Calculated properties

According to r²SCAN, yttrium scandium gold oxide (YSc$_{2}$AuO) (space group #123) has a per-atom electron population of the occupied O(2p) states of 4.9 and a centroid of the occupied O 2p PDOS (E$_{F}$ = 0) of -6.85 eV.
At the r²SCAN level, the Ca-Y-Mg-Al compound CaYMgAl (space group #99) shows a modulus of the aluminum nuclear quadrupole coupling e²Qq/h of 3.58 MHz and a max. NQR freq. (Al) of 1.07 MHz.
According to r2SCAN+rVV10, the (10-11) surface of bismuth selenide (Bi$_{8}$Se$_{3}$) (space group #166) (top layer Se, then Bi, Bi and Bi) has a WF of 4.4 eV.
According to HSE06, beryllium chromium protactinium oxide (BeCr$_{2}$PaO$_{6}$) (space group #1) has a calculated E$_{gap}$ of 2.8 eV.
At the r²SCAN level, gadolinium palladium oxide (Gd$_{2}$Pd$_{2}$O$_{5}$) (space group #84) (at 300 K) shows a median heat-carrier MFP of 59 nm, a median group speed of heat-conducting phonon modes of 3.0 km s⁻¹ and a median phonon scattering time for heat-carrying modes of 18 ps.
At the r²SCAN level, the Sc-Hf-Au-Ga compound ScHfAu$_{2}$Ga$_{2}$ (space group #187) shows a bare intraband plasma frequency ħω_p of 3.45 eV, a smallest principal Drude plasma energy ħω_p of 3.12 eV, a lowest-energy plasmon of 12.27 eV, a solar absorptance of an opaque sample of 48 %, a luminous transmittance of a 10 nm thick film of 23 % and a bandwidth of hyperbolic dispersion of 0.00 eV.
According to r²SCAN, KSc2F7 (space group Cmmm) has a shear modulus G of 38.1 GPa, an elastic modulus of 99.0 GPa, a Poisson's ratio of 0.30, a density ρ of 3.11 g/cm³, a bulk modulus B of 80.5 GPa and an A^U of 2.2.
According to r2SCAN+rVV10 with HSE06 band edges, substitutional F on the Se site in scandium indium selenide (ScInSe$_{2}$) (space group #160) (site 3a at 0 0 0.4, in the growth that favours it most) (remark: further charges may be stable) has a formation energy at the VBM for charge state +1 of 1.02 eV and a formation energy at the VBM for charge state -1 of 1.19 eV.
At the PBEsol level, YRu2Cu2C (space group P4/mmm) shows a compression modulus of 189 GPa.
According to r²SCAN, Mg4Al3 (space group C2/m) has a ΔE$_{f}$ of 0.0 eV per atom.
According to r²SCAN, yttrium iridium silicide (Y$_{3}$Ir$_{7}$Si$_{4}$) (space group #12) has an electronic DOS at the Fermi energy of 0.33 per eV per atom.
At the rVV10 level, magnesium iridium zinc silicide (Mg$_{3}$Ir$_{2}$ZnSi$_{2}$) (space group #156) shows a calculated E$_{gap}$ of 0.0 eV.